Q: What does HSE06 give for CaHf2O3F4 (R-3m)?
A: The calculated band gap is 5.50 eV.